formula & symmetry & case & theory & Sommerfeld coefficient γ [mJ/(mol K²)] \\
\hline
V3Zn2 & I4/mmm & under uniaxial strain of +1.5% in the [110] direction & PBEsol+DMFT & 12.390 \\
TiIrCoIn & F-43m & on the lattice of ScIrCoIn & PBEsol+DMFT & 33.008 \\